Compound	Space group	Functional	States at Fermi level with spin-orbit coupling [per eV per atom]
BiK6F12	R-3	r2SCAN	0.64